Simulation summary

Y2PdGe3 (Pmm2) was studied in DFT-r2SCAN, where its N(EF) equals 0.35 per eV per atom. Ti2Fe3Ir (#194) was studied in DFT-r2SCAN, where its N(EF) equals 0.91 per eV per atom. Sc2Pt2Sn (#127) was studied in DFT-r2SCAN, where its N(EF) equals 0.51 per eV per atom. Pd2CuSn (#225) was studied in DFT-r2SCAN, where its N(EF) equals 0.36 per eV per atom. NbNi4B2 (#65) was studied in DFT-r2SCAN, where its N(EF) equals 0.73 per eV per atom. Sr5Pb3 (I4/mcm) was studied in DFT-r2SCAN, where its N(EF) equals 0.23 per eV per atom. Within DFT-r2SCAN, SrPt2Al2 (#139) is found to have a N(EF) of 0.41 per eV per atom. MgPd2Ag2 (C2/m) was studied in DFT-r2SCAN, where its N(EF) equals 0.32 per eV per atom. Zr4IrPd3 (Pm) was studied in DFT-r2SCAN, where its N(EF) equals 0.70 per eV per atom. LaZn12 (#139) was studied in DFT-r2SCAN, where its N(EF) equals 0.21 per eV per atom. Hf2RuAu3 (#99) was studied in DFT-r2SCAN, where its N(EF) equals 0.20 per eV per atom. Within DFT-r2SCAN, Pd4PtCu3 (Immm) is found to have a N(EF) of 0.79 per eV per atom. PtIrS4 (#12) was studied in r2SCAN+rVV10, where its N(EF) equals 0.35 per eV per atom. VNiPd2As2 (#26) was studied in DFT-r2SCAN, where its N(EF) equals 0.38 per eV per atom. Within DFT-r2SCAN, Nb2CrFe (P4/mmm) is found to have a N(EF) of 0.63 per eV per atom. Ta2Co2Rh (#127) was studied in DFT-r2SCAN, where its N(EF) equals 0.74 per eV per atom. CrCo2Ni5 (#55) was studied in DFT-r2SCAN, where its N(EF) equals 1.10 per eV per atom. Ir3InB (#221) was studied in DFT-r2SCAN, where its N(EF) equals 0.44 per eV per atom. Within DFT-r2SCAN, Al2CrS4 (Fd-3m) is found to have a N(EF) of 0.44 per eV per atom. Zr5Pd4Zn (#123) was studied in DFT-r2SCAN, where its N(EF) equals 0.84 per eV per atom. Within DFT-r2SCAN, Sr2Pd2Cu15 (#166) is found to have a N(EF) of 0.31 per eV per atom. Within DFT-r2SCAN, MgNiP (#62) is found to have a N(EF) of 0.42 per eV per atom. Within DFT-r2SCAN, Ag6TaF12 (#148) is found to have a N(EF) of 0.35 per eV per atom. KRu2O6 (#162) was studied in DFT-r2SCAN, where its N(EF) equals 0.19 per eV per atom.